Calculated properties

Calculations on electron carriers in Cl5 Cs1 Sn2 (I4/mcm, tetragonal) with HSE06 with spin–orbit coupling yield a maximum PF/τ at 300 K with a Seebeck coefficient of at least 100 μV/K in magnitude of 7.7 ×10¹⁰ W/(m K² s).

With r2SCAN with spin–orbit coupling, we obtain for WCo5Ga4 (P4/mmm) a MAE/V of 0.39 MJ/m³ and a magnetocrystalline anisotropy (MCA) of 0.065 meV per magnetic atom.

Calculations on an oxygen antisite on the nitrogen site in B1 La3 N2 O3 (Pnma, orthorhombic) (site 4c at 0.23 0.25 0.53) with DFT-HSE06 yield a transition level ε(0/+) measured from the VBM of 2.13 eV and a transition level ε(0/+) measured down from the CBM of 0.01 eV.

Calculations on Au4 Ca1 Sc3 (R3̄m, rhombohedral) with DFT-r2SCAN yield a volume-normalised absorption cross-section of a small spherical particle in water over 400–700 nm of 29 μm²/μm³ and a volume-normalised absorption cross-section of a small spherical particle in water over 700–1350 nm of 7.4 μm²/μm³.

With the study of a defect in HSE06 (on r2SCAN's structures), we obtain for sulfur incorporated on the phosphorus sublattice in Cl1 O4 P1 Pb2 (P2₁/c, monoclinic) a donor level below the CBM (HSE06) of 1.00 eV, a defect acceptor charge transition level (CTL) relative to EV from the HSE06 hybrid functional of 3.36 eV and a HSE06 depth of the defect's deepest level from the nearer band edge of 1.00 eV.

Calculations on Ba1 Br6 Pu1 (R3̄, rhombohedral) with r2SCAN+U yield an electric field gradient (EFG) Vzz at barium nuclei of 0.26 ×10²¹ V/m², a quadrupole asymmetry parameter for barium of 0.00, an absolute value of the nuclear quadrupole coupling constant of barium of 1.51 MHz, a highest ν_NQR(Ba) of 0.755 MHz, an electric field gradient (EFG) Vzz at bromine nuclei of 13.4 ×10²¹ V/m² and a quadrupole asymmetry parameter for bromine of 0.25.

Calculations on cubic BaTiO₃ (Pm3̄m, cubic) with DFT-r2SCAN yield a bulk modulus B0 of 181 GPa. Experiment gives it a bulk modulus of 200 GPa (cubic perovskite).

With DFT-r2SCAN, we obtain for Cr3 Pt1 (Pm3̄n, cubic) (at 300 K) (remark: metallic, and in good metals electrons carry most of the heat; the lattice part leaves out scattering by electrons, so may be too high) a lattice thermal conductivity κL of 12 W/(m K), a phonon thermal conductivity of the isotopically pure crystal of 13 W/(m K), a lattice thermal conductivity at a grain size of 100 nm of 7.7 W/(m K), a lattice thermal diffusivity of 4.4 mm²/s, an isochoric volumetric heat capacity of 2.77 MJ/(m³ K) and a heat-capacity-weighted phonon–phonon linewidth in per cent of frequency of 0.48.

Calculations on orthorhombic Mo₂C (at 600 K) with DFT-r2SCAN (remark: metallic, and in good metals electrons carry most of the heat; by r2SCAN, their part is 22 W/(m K) at 300 K; the lattice part leaves out scattering by electrons, so may be too high) yield a lattice thermal conductivity κL of 11 W/(m K), a phonon thermal conductivity of the isotopically pure crystal of 14 W/(m K), a lattice thermal conductivity at a grain size of 100 nm of 7.9 W/(m K), a lattice thermal diffusivity of 3.6 mm²/s, an isochoric volumetric heat capacity of 3.11 MJ/(m³ K) and a heat-capacity-weighted phonon–phonon linewidth in per cent of frequency of 0.39.

With r2SCAN+rVV10, we obtain for C1 Te3 Ti3 (P2₁/m, monoclinic) a density of states at the Fermi level with spin-orbit coupling of 0.38 per eV per atom.

With r2SCAN+rVV10 with HSE06 band edges, we obtain for the selenium self-interstitial in Se3 Si1 Sn1 (P2₁/c, monoclinic) (in the growth that favours it most) a charge-state +2 formation energy (EF at the VB maximum) of 0.36 eV, a charge-state +1 formation energy (EF at the VB maximum) of 0.76 eV, a charge-state 0 formation energy (EF at the VB maximum) of 1.28 eV and a charge-state -2 formation energy (EF at the VB maximum) of 3.12 eV.

With r2SCAN+rVV10, we obtain for TlHg2PuBr8 (P-1) a cell volume per atom of 34.0 Å^3/atom.

With DFT-PBEsol, we obtain for MoPd6Au2 (C2/m) an avg. NN distance at the Mo site (12 neighbors) of 2.755 Å.

Calculations on spinel Y₂MgS₄ with TASK yield a calculated Eg,dir^TASK − Eg,fund^TASK of 0.00 eV.

Calculations on a neutral Sn vacancy in NbPt6Sn (P4/mmm) (32-atom cell, from the pure elements) with r2SCAN+SOC yield an E_form of 0.53 eV.

With DFT-r2SCAN, we obtain for Mn1 Ni2 Rh1 (I4̄m2, tetragonal) a PDOS(EF) of manganese 3d orbitals per eV per atom of Mn of 0.47, a PDOS(EF) of nickel 3d orbitals per eV per atom of Ni of 1.06 and a PDOS(EF) of rhodium 4d orbitals per eV per atom of Rh of 0.97.

Calculations on Pd1 Pt1 Ta2 (Cmmm, orthorhombic) with DFT-r2SCAN yield a cell volume per atom of 16.1 Å^3/atom.

With r2SCAN+rVV10, we obtain for the 121Sb Mössbauer resonance in Au1 Pb1 Sb1 (P6₃mc, hexagonal) a Sb isomer shift relative to InSb of -1.15 mm/s, an e²qQ for Sb of -0.49 mm/s, an electric field gradient (EFG) Vzz at antimony nuclei of 1.12 ×10²¹ V/m² and a quadrupole asymmetry parameter for antimony of 0.00.

With r2SCAN+rVV10, we obtain for C₁₇H₁₄O₂ (Cc, monoclinic) a distance to the convex hull of 186 meV atom⁻¹, an atomization energy per atom of 5.24 eV/atom and a mass per unit volume of 1.38 g cm⁻³.

With DFT-r2SCAN, we obtain for Cu3 Ge5 K2 O14 (P1̄, triclinic) a single-crystal elastic constant C44 of 30.5 GPa, a single-crystal elastic constant C55 of 40.9 GPa, a single-crystal elastic constant C66 of 29.4 GPa, a single-crystal elastic constant C14 of -9.6 GPa, a single-crystal elastic constant C15 of -7.5 GPa and a single-crystal elastic constant C16 of -14.6 GPa.

Calculations on valence-band holes in C₁₆H₁₆CdO₁₀S (C2, monoclinic) with r2SCAN with spin–orbit coupling (remark: The holes are so heavy that they may hop rather than move in bands, which the calculation assumes) yield a Seebeck coefficient at 900 K and a carrier concentration of 1e+18 cm⁻³ of 734 uV/K, a Seebeck coefficient at 900 K and a carrier concentration of 1e+19 cm⁻³ of 536 uV/K, a Seebeck coefficient at 900 K and a carrier concentration of 1e+20 cm⁻³ of 336 uV/K and a Seebeck coefficient at 900 K and a carrier concentration of 1e+21 cm⁻³ of 120 uV/K.

Calculations on RbCdRhBr6 (P312) with DFT-HSE06 yield a calculated smallest direct band-gap energy Eg,dir of 3.20 eV and a calculated band gap with SOC of 3.12 eV.

With DFT-r2SCAN, we obtain for Sc5Sn2Bi (I4/mcm) a number of electrons per f.u. not assigned to any atom of 0.32.

Calculations on Al1 B1 Ga4 N6 (R3, rhombohedral) (-2% uniaxial strain along [0001]) with DFT-r2SCAN yield a calculated Eg (direct) of 3.329 eV.

With DFT-HSE06, we obtain for RbNaAg2Se2 (P-3m1) a calculated electronic band gap of 1.02 eV.

Calculations on As1 Pt2 Te1 (R3m, rhombohedral) with r2SCAN+rVV10 yield a Pt 5d PDOS per atom integrated over occupied states of 8.9, an occupied Pt 5d band centre relative to EF of -3.58 eV, an As 4s PDOS per atom integrated over occupied states of 1.8, an occupied As 4s band centre relative to EF of -11.05 eV, an As 4p PDOS per atom integrated over occupied states of 3.3 and an occupied As 4p band centre relative to EF of -3.71 eV.

Calculations on Cl8 In3 K2 (C2/m, monoclinic) with r2SCAN+rVV10 yield an occupied Cl 3p band centre relative to EF of -4.02 eV.

With DFT-r2SCAN, we obtain for Ir1 O6 Pd1 Sb1 (P3̄1c, trigonal) a site-projected magnetic moment of Pd of 0.96 Bohr magnetons, a site-projected magnetic moment of Ir of -0.57 Bohr magnetons and a site-projected magnetic moment of O of -0.04 Bohr magnetons.

Calculations on lead incorporated on the tin sublattice in Mg1 O8 P2 Sn1 (C2/m, monoclinic) (1 in 4) with GW (G₀W₀@PBEsol) yield a calculated max. energy gap near EF of 3.836 eV and a calculated E_gap (HOMO-LUMO) of 3.836 eV.

With r2SCAN+rVV10 with HSE06 band edges, we obtain for the CrN(100) (Fm3̄m)/BaS(100) (Fm3̄m) interface a valence band offset of CrN with respect to BaS of 1.08 eV and a conduction band offset of CrN with respect to BaS of -0.37 eV.

With DD-RSH-CAM with spin-orbit coupling, we obtain for In11 N12 Y1 (Cmc2₁, orthorhombic) a calculated electronic band gap of 1.04 eV.

With DFT-r2SCAN, we obtain for La2 Pt6 Si1 (P3̄m1, trigonal) a mean atoms-in-molecules (AIM) charge on La of 1.67 e, a mean atoms-in-molecules (AIM) charge on Pt of -0.77 e and a mean atoms-in-molecules (AIM) charge on Si of 1.31 e.